* Ga3Fe2Mn [Cmmm]: r²SCAN volume of the unit cell 158.9 Å³, number of formula units Z 2, volume per atom 13.24 Å³
* Be4I5Br3 [P1]: PBE+D3(BJ) conventional cell volume 373.6 Å³, number of formula units Z 1
* GaTiCo2 [Fm-3m]: r2SCAN+D3 volume of the conventional unit cell 193.4 Å³, number of formula units Z 4
* AgNi [P4/mmm]: EAM (force field) unit cell volume (2 atoms) 29.09 Å³